[DFT (r2SCAN)] SnAl3Y4 in #25 (remark: metallic, and in good metals electrons carry most of the heat): Pugh ratio (K/G) = 1.61, longitudinal elastic wave velocity (vl) = 5.27 km s⁻¹, transverse wave speed cT = 3.07 km s⁻¹, average elastic wave velocity vm = 3.41 km s⁻¹, ΘD = 342 K, minimum lattice thermal conductivity = 0.72 W/(m·K)
[hybrid DFT (HSE06)] Pb3Na6P4S16 in #160: calculated bandgap = 3.3 eV; vs experiment: Pb3Na6P4S16 (α, trigonal): band gap 2.7 eV (approximate)
[r2SCAN+U] MoCrCsF6 in #15: energy above the convex hull = 96 meV atom⁻¹, ρ_calc = 3.68 g/cm3
[r2SCAN with the coupling to phonons] Cu2TiAl in Fm-3m: linear specific heat coefficient γel (r2SCAN, incl. any SOC correction) = 4.86 mJ/(mol K²)
[r2SCAN+rVV10 shifted to the HSE06 gap] Ga4MnZnSe8 in #81: calculated absorption threshold measured from the band-gap energy = 0.04 eV, photon energy hν at the 10 per micron onset of direct absorption = 3.29 eV, optical absorption coefficient for vertical transitions at a wavelength of 589 nm = 0.00 per μm, ideal solar conversion efficiency of a 0.5 micron thick PV cell without phonon-assisted absorption = 9.3 %
[DFT (r2SCAN)] LaPd4Zn6 in P-6m2: unscreened free-electron (Drude) plasma energy = 4.56 eV, lowest principal unscreened plasma frequency = 3.64 eV, energy of the lowest-lying plasmon = 11.61 eV, plasmonic FOM (−Re ε/Im ε) at 633 nm = 1.8, solar energy absorption of an opaque layer = 24 %, visible light transmittance of a 10 nm film = 39 %
[r2SCAN+rVV10] Sn12AgPd11Mg9Li15 in #156: lowest principal plasma energy = 5.55 eV, principal plasma energy ratio ħω_p,mid/ħω_p,max = 1, planar-surface αs = 31 %, light transmittance τv of a layer of thickness 10 nm under daylight illumination = 84 %, plasmonic FOM (−Re ε/Im ε) at 633 nm = 2.50, reflectance at 633 nm = 73 %
[DFT (r2SCAN)] ZnPdRh2Sc4 in #166: worst-axis resistivity scaling figure of merit ρ0 × λ = 12.1 ×10⁻¹⁶ Ω m²
[DFT (r2SCAN)] Ag4Ba2SbAs3 in #115: real dielectric function ε1(633 nm) = 8.8, imaginary part of the dielectric constant at a wavelength of 633 nm = 4.5
[r2SCAN+rVV10] InPS4 in P-1: m*_DOS (electrons) = 3.0 m₀, Nc at room temperature = 1.3e+20 cm⁻³, gap to the next-higher conduction band = 0.20 eV, effective mass of a hole (m*h) = 2.0 m₀, hole density-of-states effective mass = 3.2 m₀, effective density of states for holes at room temperature = 1.5e+20 cm⁻³
[DFT (r2SCAN)] IrSiSe in #14, T = 300 K: intragranular κ_lat along the a axis (grain size 100 nm) = 8.5 W/(m·K), κL ∥ b (within one 100 nm grain) = 12 W/(m·K), lattice thermal conductivity along the c axis within a single 100 nm grain = 10 W/(m·K)
[DFT (r2SCAN)] Al4GaSc3N8 in #8, +2% equibiaxial strain in (010): electron effective mass = 0.35 m₀
[DFT (r2SCAN)] Rh3MnTi2 in #65: reflectance dip wavelength = 570 nm, minimum reflectance of the dip = 51 %
[DFT (r2SCAN)] Ag2NpO2(PO4)2 in C2/m: energy offset ΔE to the next same-spin valence band = 0.85 eV, energy distance to the opposite-spin VBM = 0.14 eV
[r2SCAN+rVV10] vacancy-ordered double perovskite rubidium hexachlorozirconate in #225: energy above the convex hull = 0.0 meV atom⁻¹, cohesive energy (E_coh) = 4.07 eV atom⁻¹, ρ_calc = 3.10 g/cm3; vs experiment: density 2.94 g/cm³ (298 K)
[r2SCAN and r2SCAN+rVV10] BaLiAs in #187 (remark: signs depend on the cell's orientation): ionic Pockels tensor component r22^ion = -2.36 pm/V
[DFT (r2SCAN)] Zn2Sr3 in #127: V/N = 35 Å^3/atom
[DFT (r2SCAN)] BiY2F11 in #72: hole eff. mass (a direction) = 16 m₀, mh* (∥ b) = 24 m₀
[r2SCAN+rVV10] U2YLi3Te6 in #12: m*_DOS (electrons) = 0.85 m₀, Nc at room temperature = 2e+19 cm⁻³, CB1–CB2 separation within the CBM spin channel = 0.00 eV, effective mass of a hole (m*h) = 12 m₀, hole density-of-states effective mass = 13 m₀, effective density of states for holes at room temperature = 1.1e+21 cm⁻³
[r2SCAN+rVV10] PuAuKS3 in #63: largest local spin moment inside an integration sphere = 4.13 Bohr magnetons, altermagnetic stabilisation energy, min E_other − min EAM = -28 meV per magnetic atom
[DFT (r2SCAN)] Cu2ZnGeSe2S2 in Fmm2, (010) surface, ending in Cu2Se2 over ZnGeS2: work function Φ = 5.5 eV
[DFT (PBEsol)] Ti5CrMn6 in Immm: electronic density of states near the Fermi level (within about 0.4 eV) = 0.935 states/eV per atom
[DFT (r2SCAN)] TiW2AlC2 in P63/mmc: per-atom electron population of the occupied C(2p) states = 3.3, barycentre of the filled part of the C 2p band referenced to the Fermi energy = -5.06 eV
[optB88-vdW] K2CsI3 in #164: electron effective mass = 0.33 m₀